PBEsol+D3(BJ) predicts that trigonal In₄Te₂SeS in P3m1 has a cell volume of 236.2 Å³, a number of formula units Z of 1 and a volume per atom of 29.52 Å³.
r²SCAN+U predicts that HeMnF3 in I4/mcm has a cell volume of 232.0 Å³ and a number of formula units Z of 4.
PET-OMat-S (machine-learned potential) gives orthorhombic SnGeSiC in Pmn2₁ a cell volume (Z = 2) of 140.5 Å³ and a volume per atom of 17.56 Å³.
DFT (r2SCAN) gives cubic Mg₃Cu₂Al intermetallic in Fd-3m a cell volume of 1581 Å³ and a number of formula units Z of 16.
MACE-MPA-0 (machine-learned potential) gives rhombohedral aluminum gallium oxide (Al₃GaO₆) in R-3 a cell volume (hexagonal axes) of 542.6 Å³, a number of formula units Z of 6 and a volume per atom of 9.043 Å³.
hybrid DFT (HSE06) predicts that monoclinic Pd₂SiGe₂ in Cm has a cell volume of 350.0 Å³ and a number of atoms in the cell of 20.
DFT (r2SCAN) predicts that Ni3Sn in Fm-3m has a cell volume of 202.3 Å³ and a number of formula units Z of 4.
r²SCAN+rVV10 gives monoclinic cobalt rhodium zirconium telluride (CoRhZrTe₆) in Cm a cell volume (18 atoms) of 470.7 Å³.
HSE03 gives orthorhombic Mo₄Pd intermetallic in Fmmm a cell volume of 304.9 Å³, a number of atoms in the cell of 20 and a volume per atom of 15.25 Å³.
DFT (LDA) gives tetragonal yttrium platinum boride (YPt₃B) in P4mm a cell volume (5 atoms) of 75.76 Å³.
PET-MAD-S 1.6 (machine-learned potential) gives InGaAlSb3 in P3m1 a cell volume (Z = 1) of 186.6 Å³.
MACE-MPA-0 (machine-learned potential) gives orthorhombic NiPd₅InSn intermetallic in Amm2 a cell volume (Z = 2) of 256.4 Å³ and a volume per atom of 16.02 Å³.
DFT (r2SCAN) gives Ba8Ag5Au in I-4 a cell volume (28 atoms) of 1093 Å³.
DFT (r2SCAN) predicts that cubic ScZrCu₂ intermetallic in Fm-3m has a cell volume (16 atoms) of 273.9 Å³.
DFT (PBE) predicts that tetragonal Mg₂Zr₃Zn₄ intermetallic in I4/mmm has a cell volume (18 atoms) of 339.1 Å³ and a volume per atom of 18.84 Å³.
DFT (PBEsol) gives orthorhombic niobium iridium germanide (NbIrGe) in Pnma a cell volume of 184.3 Å³, a number of atoms in the cell of 12 and a volume per atom of 15.36 Å³.
PET-MAD-S 1.6 (machine-learned potential) predicts that trigonal indium gallium antimonide (InGaSb₂) in P3m1 has a cell volume of 128.0 Å³, a number of formula units Z of 1 and a volume per atom of 31.99 Å³.
DFT (r2SCAN) gives zinc-blende CdTe in F-43m a cell volume of 282.0 Å³ and a number of atoms in the cell of 8.
DFT (r2SCAN) predicts that tetragonal Zr₂MnRh intermetallic in P4/mmm has a cell volume of 67.05 Å³ and a number of atoms in the cell of 4.
rigid-ion Morse (force field) gives tetragonal barium tin titanium oxide (Ba₃SnTi₂O₉) in P4/mmm a cell volume (Z = 1) of 198.6 Å³.
PET-OMAD-S (machine-learned potential) predicts that AgBaAs in P-6m2 has a cell volume of 81.25 Å³, a number of formula units Z of 1 and a volume per atom of 27.08 Å³.
DFT (PBEsol) gives ScH2F in P4/mmm a cell volume (4 atoms) of 59.93 Å³.
GFN1-xTB (tight binding) predicts that orthorhombic TaSi₄CGe₄ in Imm2 has a cell volume (20 atoms) of 396.4 Å³.
DFT (r2SCAN) predicts that rhombohedral barium strontium telluride (BaSrTe₂) in R-3m has a cell volume (hexagonal axes, 12 atoms) of 489.9 Å³ and a volume per atom of 40.82 Å³.